Simulation summary

r2SCAN run on tetragonal PtGdSi in I4_1md finished: magnitude of ms(Gd) with SOC = 7.06 μ_B
r2SCAN run on NbOF3 in P212121 finished: average Bader charge of Nb = 3.04 e, average Bader charge of O = -1.07 e, average Bader charge of F = -0.66 e